Simulation summary

[DFT (r2SCAN)] Cs1 S3 Th2 (P-3m1, no. 164): net moment = 0.00 μB/formula unit